zirconium tin oxide Zr$_2$SnO$_5$ (Pmmn) / r2SCAN / net moment: 0.00 μB/formula unit
calcium phosphide CaP$_4$ (P4$_1$2$_1$2) / r2SCAN+rVV10 / magnetic moment: 0.00 μB per formula unit
Fe-Ir compound FeIr$_7$ (Fm-3m) / mBEEF (remark: not the ground state) / total spin moment per formula unit: 4.35 μB
magnesium titanium vanadium oxide MgTiVO$_4$ (P4$_1$22) / r2SCAN / net moment m per formula unit: 0.00 μB
Cr-Co compound CrCo$_5$ (P-62m) / PBEsol (remark: doubtful; another spin order may be lower) / magnetic moment: 3.86 μB/formula unit
indium sulfide bromide (Pmmn) / r2SCAN+rVV10 / total spin moment per formula unit: 0.00 μB
La5Tl3 (I4/mcm) / r2SCAN / total magnetic moment per formula unit: 1.10 μB
Mn$_2$SiSe$_4$ (I-42m) / PBEsol / magnetic moment per formula unit: 0.00 μB
yttrium ruthenium gallium germanide Y$_2$RuGa$_4$Ge$_2$ (I4/mmm) / r2SCAN / net moment m per formula unit: 0.00 μB
Na-Ca-Au compound NaCaAu$_2$ (Cmcm) / PBE / net magnetic moment: 0.00 μB per formula unit
cerium aluminum nitride Ce$_3$AlN (Pm-3m) / PBEsol / total magnetic moment: 1.70 μB per formula unit
potassium sodium lithium silicide K$_{27}$NaLi$_4$Si$_{32}$ (R3) / r2SCAN / total magnetization: 0.00 μB per formula unit
molybdenum tungsten iron sulfide MoW$_5$Fe$_2$S$_8$ (P1) / PBEsol (remark: another spin order may be lower) / total spin moment: 6.68 μB/formula unit
W7Tc2Si (P4/mmm) / r2SCAN / net magnetic moment: 0.00 μB/formula unit
ScTa5Ru6 (Cmmm) / r2SCAN / total magnetization: 1.68 μB per formula unit
La-Gd-Fe compound LaGd$_2$Fe (Pnma) / PBE / total magnetic moment: 14.42 μB per formula unit
Fe-Pd-Ni compound Fe$_2$Pd$_3$Ni (C2/m) / r2SCAN (remark: another spin order may be lower) / net moment per formula unit: 8.26 μB
CuS4O13 (C2/c) / r2SCAN+U+rVV10 (remark: the magnetic order is undecided) / total magnetic moment per formula unit: 1.00 μB
HoRh3B (Pm-3m) / r2SCAN (remark: 4f moments left out; the magnetic order is undecided) / total spin moment per formula unit: 0.5 μB
Na2PdSe2 (Cmc21) / r2SCAN / total magnetic moment: 0.00 μB per formula unit
lead indium aluminum selenide PbInAlSe$_3$ (P3m1) / optB86b-vdW / magnetic moment: 0.00 μB/formula unit
Fe-Ga-Al compound FeGa$_2$Al$_6$ (P-62m) / r2SCAN / total magnetic moment per formula unit: 0.46 μB
6H-perovskite FeRu$_2$Ba$_3$O$_9$ / PBE+U (remark: other calculations of this phase find no net moment) / magnetic moment per formula unit: 8.00 μB
Cu3VTeS3 (R3m) / r2SCAN / total magnetic moment per formula unit: 0.00 μB